Formula & Space group & Method & Result \\
\hline
RbScSe2 & R-3m & r2SCAN with spin-orbit coupling & valence-band-edge spin splitting calculated with r²SCAN 0.000 meV; r2SCAN-calculated Rashba SOC parameter α of the VB edge 0.00 eV Å; CBM spin splitting (r2SCAN) 0.000 meV; Rashba parameter at the conduction band minimum (r2SCAN) 0.00 eV Å; valley splitting Δ_v of the valence band edge at the r²SCAN level 0.000 meV \\
LuZnPS & No. 186 & r2SCAN with spin-orbit coupling & valence-band-edge spin splitting calculated with r²SCAN 0.000 meV; r2SCAN-calculated Rashba SOC parameter α of the VB edge 0.00 eV Å; CBM spin splitting (r2SCAN) 11 meV; Rashba parameter at the conduction band minimum (r2SCAN) 0.11 eV Å; proportion of conduction band edge spin polarization along one axis, r2SCAN meta-GGA 100 % \\
Zn3PoBr4 & P1 & r2SCAN with spin-orbit coupling & valence-band-edge spin splitting calculated with r²SCAN 73 meV; r2SCAN-calculated Rashba SOC parameter α of the VB edge 0.56 eV Å; r2SCAN share of the spin texture along one axis near the VBM 79 %; r2SCAN overall share of valence-band-edge spins along a single axis 74 %; CBM spin splitting (r2SCAN) 56 meV \\
PbHg2SeS2 & No. 1 & r2SCAN with spin-orbit coupling & valence-band-edge spin splitting calculated with r²SCAN 49 meV; CBM spin splitting (r2SCAN) 155 meV; Rashba parameter at the conduction band minimum (r2SCAN) 1.45 eV Å; proportion of conduction band edge spin polarization along one axis, r2SCAN meta-GGA 99 %; overall proportion of CBM spin polarization along one axis from r2SCAN 98 % \\
Bi2ScO4Br & No. 123 & r2SCAN with spin-orbit coupling & valence-band-edge spin splitting calculated with r²SCAN 0.000 meV; r2SCAN-calculated Rashba SOC parameter α of the VB edge 0.00 eV Å; CBM spin splitting (r2SCAN) 0.000 meV; Rashba parameter at the conduction band minimum (r2SCAN) 0.00 eV Å; valley splitting Δ_v of the valence band edge at the r²SCAN level 0.000 meV \\
CdSb2S3I2 & No. 12 & r2SCAN with spin-orbit coupling & valence-band-edge spin splitting calculated with r²SCAN 0.000 meV; r2SCAN-calculated Rashba SOC parameter α of the VB edge 0.00 eV Å; CBM spin splitting (r2SCAN) 0.000 meV; Rashba parameter at the conduction band minimum (r2SCAN) 0.00 eV Å; valley splitting Δ_v of the valence band edge at the r²SCAN level 0.000 meV \\
NaMgAs & No. 129 & r2SCAN with spin-orbit coupling & valence-band-edge spin splitting calculated with r²SCAN 0.000 meV; r2SCAN-calculated Rashba SOC parameter α of the VB edge 0.00 eV Å; CBM spin splitting (r2SCAN) 0.000 meV; Rashba parameter at the conduction band minimum (r2SCAN) 0.00 eV Å; valley splitting Δ_v of the valence band edge at the r²SCAN level 0.000 meV \\
K3Sn3BiAs2 & Cmc21 & r2SCAN with spin-orbit coupling & valence-band-edge spin splitting calculated with r²SCAN 194 meV; r2SCAN share of the spin texture along one axis near the VBM 100 %; r2SCAN overall share of valence-band-edge spins along a single axis 98 %; CBM spin splitting (r2SCAN) 76 meV \\
SrAlPbH & No. 156 & r2SCAN with spin-orbit coupling & valence-band-edge spin splitting calculated with r²SCAN 0.000 meV; r2SCAN-calculated Rashba SOC parameter α of the VB edge 0.04 eV Å; CBM spin splitting (r2SCAN) 10 meV; valley splitting Δ_v of the valence band edge at the r²SCAN level 0.000 meV \\
Cs5CuBi2 & R-3m & r2SCAN with spin-orbit coupling & valence-band-edge spin splitting calculated with r²SCAN 0.000 meV; r2SCAN-calculated Rashba SOC parameter α of the VB edge 0.00 eV Å; CBM spin splitting (r2SCAN) 0.000 meV; Rashba parameter at the conduction band minimum (r2SCAN) 0.00 eV Å; valley splitting Δ_v of the valence band edge at the r²SCAN level 0.000 meV \\
LiZnI7 & No. 1 & r2SCAN with spin-orbit coupling & valence-band-edge spin splitting calculated with r²SCAN 24 meV; r2SCAN-calculated Rashba SOC parameter α of the VB edge 0.24 eV Å; r2SCAN share of the spin texture along one axis near the VBM 99 %; r2SCAN overall share of valence-band-edge spins along a single axis 98 %; CBM spin splitting (r2SCAN) 24 meV \\
Y2CuTe3Cl & No. 156 & r2SCAN with spin-orbit coupling & valence-band-edge spin splitting calculated with r²SCAN 0.000 meV; r2SCAN-calculated Rashba SOC parameter α of the VB edge 0.00 eV Å; CBM spin splitting (r2SCAN) 0.000 meV; Rashba parameter at the conduction band minimum (r2SCAN) 0.13 eV Å; proportion of conduction band edge spin polarization along one axis, r2SCAN meta-GGA 99 % \\
Ga13Sb10H3Te3 & Cm & r2SCAN with spin-orbit coupling & valence-band-edge spin splitting calculated with r²SCAN 15 meV; r2SCAN-calculated Rashba SOC parameter α of the VB edge 1.02 eV Å; r2SCAN share of the spin texture along one axis near the VBM 100 %; r2SCAN overall share of valence-band-edge spins along a single axis 99 %; CBM spin splitting (r2SCAN) 7 meV \\
Rb2Hg3Se4 & No. 2 & r2SCAN with spin-orbit coupling & valence-band-edge spin splitting calculated with r²SCAN 0.000 meV; r2SCAN-calculated Rashba SOC parameter α of the VB edge 0.00 eV Å; CBM spin splitting (r2SCAN) 0.000 meV; Rashba parameter at the conduction band minimum (r2SCAN) 0.00 eV Å; valley splitting Δ_v of the valence band edge at the r²SCAN level 0.000 meV \\
suredaite (PbSnS3) & - & r2SCAN with spin-orbit coupling & valence-band-edge spin splitting calculated with r²SCAN 0.000 meV; r2SCAN-calculated Rashba SOC parameter α of the VB edge 0.00 eV Å; CBM spin splitting (r2SCAN) 0.000 meV; Rashba parameter at the conduction band minimum (r2SCAN) 0.00 eV Å; valley splitting Δ_v of the valence band edge at the r²SCAN level 0.000 meV \\